When electron transport in PbZr3O7 [P21/m, #11] is calculated with HSE06 + spin-orbit coupling, the maximum S²σ/τ at room temperature is 4.2 ×10¹⁰ W/(m K² s), the maximum S²σ/τ at 600 K is 8.3 ×10¹⁰ W/(m K² s) and the maximum S²σ/τ at 900 K is 11 ×10¹⁰ W/(m K² s). When electron transport in Ba2MgBi2 [Ibam, #72] is calculated with r2SCAN + spin-orbit coupling (remark: The undoped crystal's own electrons and holes change the coefficient by 10 μV/K or more up to 10¹⁸ per cm³ at 600 K and up to 10¹⁹ at 900 K, and the second set's often at heavier doping and lower temperature too. Those values hang on the gap, and on giving electrons and holes the same relaxation time. r2SCAN usually makes a gap too narrow. HSE06 gives these bands a gap of 0.51 eV), the peak thermoelectric power factor per relaxation time at room temperature for a thermopower magnitude of 100 μV/K or more is 7.1 ×10¹⁰ W/(m K² s).